NaVWO$_{6}$ (space group Cm) / r²SCAN / ΔH$_{f}$ -2.4 eV per atom
ScLiGe (space group P63mc) / SCAN (remark: doubtful: it includes the strain energy of another functional's geometry) / ΔH$_{f}$ -0.7 eV per atom